Co3Rh2 (C2/m, No. 12) by r2SCAN -> permittivity at 633 nm (ε1) -9.2, permittivity at 633 nm (ε2) 32
MgRh6Ir (Fm-3m, No. 225) by r2SCAN -> permittivity at 633 nm (ε1) -35, permittivity at 633 nm (ε2) 26
Ag3PdF8 (R-3m, No. 166) by r2SCAN -> permittivity at 633 nm (ε1) 1.9, permittivity at 633 nm (ε2) 3.1
V6FeSi (Pm-3, No. 200) by r2SCAN -> permittivity at 633 nm (ε1) -6.1, permittivity at 633 nm (ε2) 32
La2IrPdSi4 (Amm2, No. 38) by r2SCAN -> permittivity at 633 nm (ε1) 1.1, permittivity at 633 nm (ε2) 15
Ta4In (C2/m, No. 12) by r2SCAN -> permittivity at 633 nm (ε1) 1.9, permittivity at 633 nm (ε2) 24
YPd3Ga2 (P63/mmc, No. 194) by r2SCAN -> permittivity at 633 nm (ε1) -3.5, permittivity at 633 nm (ε2) 7.2
La6Sb2PSe3 (C2/m) by r²SCAN+rVV10 -> permittivity at 633 nm (ε1) 7.2, permittivity at 633 nm (ε2) 3.7
Ru5RhAl6 (Cmmm, No. 65) by r2SCAN -> permittivity at 633 nm (ε1) -2.0, permittivity at 633 nm (ε2) 4.4
ordered Ta0.25Nb0.75Ru (P4/mmm, No. 123) by r2SCAN -> permittivity at 633 nm (ε1) 6.8, permittivity at 633 nm (ε2) 26
ScMg2Ir (Cmcm, No. 63) by r2SCAN -> permittivity at 633 nm (ε1) -1.6, permittivity at 633 nm (ε2) 13
Ba2PdPt4Ga3 (P-4m2, No. 115) by r2SCAN -> permittivity at 633 nm (ε1) -2.0, permittivity at 633 nm (ε2) 15
La2Ru4IrB4 (Fmmm, No. 69) by r2SCAN -> permittivity at 633 nm (ε1) 5.1, permittivity at 633 nm (ε2) 14
NaCdBi (P63mc, No. 186) by r²SCAN+rVV10 -> permittivity at 633 nm (ε1) 17, permittivity at 633 nm (ε2) 20
Sc6RhTe2 (P-62m, No. 189) by r2SCAN -> permittivity at 633 nm (ε1) -2.4, permittivity at 633 nm (ε2) 14
Au4SnP10 (R3m, No. 160) by r2SCAN -> permittivity at 633 nm (ε1) 20, permittivity at 633 nm (ε2) 9.2
Co4Pt3 (I4/mmm, No. 139) by r2SCAN -> permittivity at 633 nm (ε1) -17, permittivity at 633 nm (ε2) 26
SrGaGe (Imm2, No. 44) by r2SCAN -> permittivity at 633 nm (ε1) 6.9, permittivity at 633 nm (ε2) 9.3
TlCu6O8I (Fm-3m, No. 225) by r2SCAN -> permittivity at 633 nm (ε1) 6.0, permittivity at 633 nm (ε2) 7.7
YRhGa4 (Pmma, No. 51) by r2SCAN -> permittivity at 633 nm (ε1) 4.9, permittivity at 633 nm (ε2) 34
SrMgZn2 (P63/mmc, No. 194) by r2SCAN -> permittivity at 633 nm (ε1) -8.7, permittivity at 633 nm (ε2) 9.3
Ca2ZnGe2 (C2/m, No. 12) by r2SCAN -> permittivity at 633 nm (ε1) 17, permittivity at 633 nm (ε2) 20
Ti4AlC3 (P63/mmc, No. 194) by r2SCAN -> permittivity at 633 nm (ε1) 7.0, permittivity at 633 nm (ε2) 23
YScSb2 (P4/mmm, No. 123) by r²SCAN+rVV10 -> permittivity at 633 nm (ε1) 7.6, permittivity at 633 nm (ε2) 14
MnNi4Pt4 (I4/mmm) by r2SCAN -> permittivity at 633 nm (ε1) -10, permittivity at 633 nm (ε2) 23
Ca5Pt2Ga (I4/mcm) by r2SCAN -> permittivity at 633 nm (ε1) -5.7, permittivity at 633 nm (ε2) 15
MgTaN2 (I41/amd, No. 141) by r2SCAN -> permittivity at 633 nm (ε1) 1.1, permittivity at 633 nm (ε2) 1.1
RhSe (R3m, No. 160) by r2SCAN -> permittivity at 633 nm (ε1) 5.5, permittivity at 633 nm (ε2) 17
SrNiCu (P-6m2, No. 187) by r2SCAN -> permittivity at 633 nm (ε1) 0.90, permittivity at 633 nm (ε2) 15
antiperovskite Ca3GeN by r2SCAN -> permittivity at 633 nm (ε1) 2.6, permittivity at 633 nm (ε2) 2.0
Ac4AgO7 (C2/m, No. 12) by r2SCAN -> permittivity at 633 nm (ε1) 4.5, permittivity at 633 nm (ε2) 0.44
PtGa (Pnma, No. 62) by r2SCAN -> permittivity at 633 nm (ε1) -2.4, permittivity at 633 nm (ε2) 16